First-principles data

DFT (r2SCAN) run on monoclinic Na3GaO3 [P2_1/c] finished: bulk modulus = 54 GPa
DFT (r2SCAN) run on orthorhombic LaAuGa [Imm2] finished: bulk modulus = 78 GPa
DFT (r2SCAN) run on monoclinic BiP3O9 [P2_1/c] finished: bulk modulus = 62 GPa
PET-OMat-S (machine-learned potential) run on tetragonal Ba2SnBi5 [I4mm] finished: bulk modulus = 28 GPa